{"formula": "C8H16HgN6S2", "sg": "C2/c", "xc": "r2SCAN+rVV10 shifted to the HSE06 gap", "refractive index at 589 nm (along b)": 1.68, "refractive index at 589 nm (perpendicular to the ab plane)": 1.75, "refractive index at 589 nm (along a)": 1.87}